Simulation summary

CsK2YNb2O8 in P-3m1
functional: r²SCAN
formation enthalpy: -2.86 eV per atom

Y11Au4Al9 in Cmmm
functional: r²SCAN
formation enthalpy: -0.61 eV per atom